DFT (r2SCAN) predicts that AgVF6 [R-3, No. 148] has a formation enthalpy of -2.56 eV/atom. DSH predicts that LaLuCu2O4 [P-3m1, No. 164] has a calculated energy band gap of 4.84 eV. HSE06 + SOC gives hole carriers in Ag2CdGeS4 [Pna21, No. 33] a S at carrier concentration 1e+18 cm⁻³ and T = 600 K of 688 uV/K, a S at carrier concentration 1e+19 cm⁻³ and T = 600 K of 490 uV/K, a S at carrier concentration 1e+20 cm⁻³ and T = 600 K of 295 uV/K and a S at carrier concentration 1e+21 cm⁻³ and T = 600 K of 125 uV/K. DFT (r2SCAN) gives Cs2PdF6 [Fm-3m, No. 225] a maximum polar LO phonon wavenumber of 615 cm^-1.